Simulation summary

Task: estimate the HISS result for B₆Si (space group R-3m).
Answer: cell volume V (hexagonal axes) 385.9 Å³, number of atoms in the cell 42 and volume per atom 9.188 Å³

Task: estimate the r2SCAN result for Li₂Ag₂SiTe₄ (space group Ccce).
Answer: unit cell volume 1061 Å³ and number of atoms in the cell 36

Task: estimate the PET-OMat-S+D3(BJ) (machine-learned potential) result for Cd2SeTe (space group I-42d).
Answer: conventional cell volume (16 atoms) 505.2 Å³

Task: estimate the EAM (force field) result for the Al-Zr-Ti compound AlZr₃Ti₂ (space group P4/mmm).
Answer: unit cell volume (6 atoms) 123.2 Å³

Task: estimate the r2SCAN+D4 result for LuSeF (space group Cmcm).
Answer: unit cell volume 243.8 Å³, number of formula units Z 4 and volume per atom 20.32 Å³

Q: What does r2SCAN+SOC give for Fe2P-type Pd₂Ge?
A: The unit cell volume (9 atoms) is 135.3 Å³.

Task: estimate the LDA result for ordered Sb₂S₁.₅Te₁.₅ (space group C2/m).
Answer: conventional cell volume (20 atoms) 540.5 Å³

Task: estimate the r2SCAN result for Ag₆Au₂Se₃S (space group C2).
Answer: cell volume V 991.2 Å³ and number of formula units Z 4

Task: estimate the PBEsol result for CdHg₂Se₂Te (space group Cmc2₁).
Answer: volume of the conventional unit cell (24 atoms) 731.2 Å³ and volume per atom 30.46 Å³

Task: estimate the PBEsol result for MgIn₂S₂Te₂ (space group C2).
Answer: volume of the conventional unit cell (Z = 2) 416.5 Å³

Task: estimate the r2SCAN+rVV10 result for Tl2TcCl6 (space group Fm-3m).
Answer: cell volume V 920.2 Å³, number of formula units Z 4 and volume per atom 25.56 Å³

Q: What does r2SCAN give for Ag9GaAl2 (space group P4/mmm)?
A: The cell volume (Z = 1) is 200.8 Å³.